Calculated properties

According to GGA-PBEsol, trigonal BAl2As3 (space group P3m1, no. 156) has an entropy at 298.15 K of 150.42 J/(mol K).

At the GGA-PBEsol level, RbLaS2 (space group R-3m) shows an entropy at 298.15 K of 151.04 J/(mol K).

At the GGA-PBEsol level, BaO (space group P63/mmc) shows an entropy at 298.15 K of 69.40 J/(mol K). As measured, BaO (Fm-3m) has a standard entropy of 70.4 J/(mol K) (298 K).

According to GGA-PBEsol, Ru2Ir (space group P-3m1) has an entropy at 298.15 K of 95.04 J/(mol K).

According to PET-OMAD-S (machine-learned potential), hexagonal AgCuAl2 (space group P-6m2, no. 187) has an entropy at 298.15 K of 140.52 J/(mol K).

According to GGA-PBEsol, hexagonal RuIr (space group P-6m2, no. 187) has an entropy at 298.15 K of 62.40 J/(mol K).

According to PET-OMAD-S (machine-learned potential), trigonal MgZnSe2 (space group P3m1, no. 156) has an entropy at 298.15 K of 143.36 J/(mol K).

At the GGA-PBE level, palladinite (PdO) shows an entropy at 298.15 K of 42.64 J/(mol K). When it is measured, the standard entropy is 38.9 J/(mol K) (298.15 K).